DFT results

crystal  symmetry  theory  result
Cu₂Hg₂Na₄S₅  Fmm2  DFT-r2SCAN  total magnetic moment per atom 0.00 μ_B/atom
F₆HgTl₂  F4̄3m  DFT-HSE06  calculated Eg^dir 2.91 eV